Formula	Symmetry	Method	Result
Ba2Bi2LiAgS2Se4	Amm2	PET-OMAD-S+D3(BJ) (machine-learned potential)	conventional cell volume 585.3 Å³; number of formula units Z 2
Sc3Sb2Se	P-3m1	r²SCAN	conventional cell volume 142.3 Å³; number of atoms in the cell 6
YScAlN3	P3m1, #156	SevenNet-0 (machine-learned potential)	conventional cell volume 69.62 Å³; number of atoms in the cell 6
C8H20Cu2I2N4S4	P-1, #2	rVV10	conventional cell volume (Z = 1) 487.3 Å³; volume per atom 12.18 Å³
Mg2PdIn	P4/mmm, #123	r2SCAN-L	conventional cell volume (4 atoms) 74.28 Å³
stolzite (PbWO4)	-	r2SCAN+rVV10	conventional cell volume 354.7 Å³; number of formula units Z 4; volume per atom 14.78 Å³
PbTe	I4/mmm, #139	r2SCAN+rVV10	conventional cell volume 290.7 Å³; number of formula units Z 4
CsGeI2Br	Pmmm	r²SCAN	conventional cell volume (5 atoms) 197.0 Å³
Sc4NSe3	Cmmm, #65	HSE06	conventional cell volume (16 atoms) 286.4 Å³
CuBe2BS4	Pmn21, #31	r²SCAN	conventional cell volume (16 atoms) 228.6 Å³
Pt7In	Fm-3m	PBEsol	conventional cell volume (32 atoms) 494.3 Å³; volume per atom 15.45 Å³
Ba2Mg2AlGa5	C222, #21	HSE06	conventional cell volume 478.8 Å³; number of formula units Z 2
MgV4O10	P-1, #2	r2SCAN+U	conventional cell volume (Z = 1) 202.5 Å³
vacancy-ordered double perovskite K2PtBr6	Fm-3m	PBEsol	conventional cell volume 1076 Å³; number of formula units Z 4
TaZrAl4	F-43m, #216	PET-OMAD-S (machine-learned potential)	conventional cell volume (Z = 4) 390.6 Å³
Rb3Ba5Au10Sn2	R-3m, #166	PBE	conventional cell volume (hexagonal axes) 2188 Å³; number of formula units Z 3; volume per atom 36.47 Å³
AgAuGe2Se2S4	Cm, #8	rVV10	conventional cell volume 483.2 Å³; number of formula units Z 2
Fe2Co2Si	R-3m	LDA	conventional cell volume (hexagonal axes) 154.1 Å³; number of atoms in the cell 15; volume per atom 10.28 Å³
Zn2HfO4	C2/m, #12	PBEsol	conventional cell volume (14 atoms) 177.6 Å³; volume per atom 12.69 Å³
CaGaInS4	P4/nbm, #125	r2SCAN+rVV10	conventional cell volume (Z = 2) 318.9 Å³; volume per atom 22.78 Å³
Sc2NiZn	P4/mmm, #123	r²SCAN	conventional cell volume (4 atoms) 68.07 Å³; volume per atom 17.02 Å³
RuCuSn4	I4/mcm	r²SCAN	conventional cell volume 483.8 Å³; number of formula units Z 4; volume per atom 20.16 Å³
Ba2Hf2ZrO8	C2/m, #12	MACE-MPA-0 (machine-learned potential)	conventional cell volume (26 atoms) 440.1 Å³; volume per atom 16.93 Å³
GeI2	P3m1, #156	rVV10	conventional cell volume (9 atoms) 328.7 Å³